According to PBE, K2Ag4S3 (P-42m) has a cell volume (18 atoms) of 853.2 Å³.
According to LDA, technetium hexafluoride (R-3) has a unit-cell volume (hexagonal axes, Z = 3) of 248.0 Å³.
According to PET-OMAD-S (machine-learned potential), AuGa2 (Fm-3m) has a unit cell volume (Z = 4) of 224.8 Å³.
According to PET-MAD-S 1.6 (machine-learned potential), WMo2N3 (Cm) has a volume of the unit cell of 239.7 Å³ and a number of formula units Z of 4.
At the r²SCAN+rVV10 level, K2BaSrCl6 (P21/c) shows a unit cell volume of 651.2 Å³ and a number of formula units Z of 2.
According to PBE0, lithium aluminate (I-42d) has a conventional cell volume of 161.1 Å³ and a number of formula units Z of 4.
According to r²SCAN, Hf3AuN (Cmcm) has a volume of the unit cell of 336.8 Å³ and a number of formula units Z of 4.
At the PBE level, chromium nitride (P-6m2) shows a cell volume V (Z = 1) of 16.10 Å³ and a volume per atom of 8.050 Å³.
According to MACE-MPA-0 (machine-learned potential), Au3AgSn4 (Pmma) has a cell volume V (Z = 2) of 382.6 Å³.
At the PBEsol level, ZrTiVN3 (P3m1) shows a volume of the conventional unit cell (Z = 1) of 59.10 Å³ and a volume per atom of 9.849 Å³.
At the PBEsol level, Ca2Zn4AlSn3 (C222) shows a conventional cell volume of 431.9 Å³ and a number of atoms in the cell of 20.
At the PBE level, BiPb2TaO6 (Fm-3m) shows a conventional cell volume (40 atoms) of 635.8 Å³.
According to PBE, CsCrO3Cl (R3m) has a unit cell volume (hexagonal axes, Z = 3) of 559.3 Å³.
At the EAM (force field) level, Ti5Pd2 (I4/mmm) (remark: doubtful: it relaxed to a cell whose proportions differ from the given one's by over 8%) shows a unit cell volume (14 atoms) of 240.5 Å³.
At the r²SCANh level, K2AgAs (Cmcm) shows a unit cell volume of 476.5 Å³ and a number of formula units Z of 4.
At the r²SCAN+rVV10 level, LiPb2InI6 (R3) shows a volume of the conventional unit cell (hexagonal axes, Z = 3) of 1212 Å³ and a volume per atom of 40.40 Å³.
At the r²SCAN+rVV10 level, fluorite-type SnO2 (Fm-3m) shows a unit cell volume of 128.7 Å³ and a number of formula units Z of 4.
At the r²SCAN+rVV10 level, Ti2SnS6 (P-3m1) shows a conventional cell volume of 185.8 Å³, a number of formula units Z of 1 and a volume per atom of 20.65 Å³.
At the r²SCAN+rVV10 level, Ca2HfSe4 (Pbam) shows a unit cell volume of 356.6 Å³ and a number of formula units Z of 2.
According to r²SCAN+rVV10, Mg2Au3 (I4/mmm) has a unit-cell volume (10 atoms) of 172.3 Å³ and a volume per atom of 17.23 Å³.
According to PBEsol, La4Sc2O9 (Cm) has a unit cell volume (Z = 2) of 473.2 Å³.
According to r²SCAN+rVV10, LiAuI4 (P-1) has a unit cell volume (Z = 1) of 205.5 Å³.
At the PBEsol level, NaLiZnO2 (C2/m) shows a cell volume V (Z = 4) of 230.8 Å³.
According to MACE-MPA-0 (machine-learned potential), Sc2PdAl3 (R-3m) has a cell volume (hexagonal axes) of 318.0 Å³ and a number of formula units Z of 3.
At the r²SCAN level, CaLaPt10Sb2 (R-3) shows a cell volume (hexagonal axes, 42 atoms) of 780.4 Å³.
At the r²SCAN level, ZrNbNi2 (Pm) shows a unit cell volume of 61.87 Å³ and a number of atoms in the cell of 4.
At the PBE level, SbAlN2 (Pmc21) shows a unit cell volume (8 atoms) of 140.5 Å³ and a volume per atom of 17.56 Å³.
At the MACE-MPA-0 (machine-learned potential) level, Ti3V2CN4 (R-3m) shows a cell volume (hexagonal axes, 30 atoms) of 281.3 Å³.
At the HSE06 level, BaPbRhGe2 (I4mm) shows a unit cell volume of 235.3 Å³ and a number of formula units Z of 2.
According to PBE, Zr5NiSb3 (P63/mcm) has a volume of the unit cell of 374.2 Å³ and a number of atoms in the cell of 18.
At the rev-vdW-DF2 level, GeTeSe (P21/m) shows a cell volume (6 atoms) of 162.2 Å³ and a volume per atom of 27.04 Å³.
At the r²SCAN level, Ta2CrWN2 (P4mm) shows a unit cell volume of 70.19 Å³ and a number of formula units Z of 1.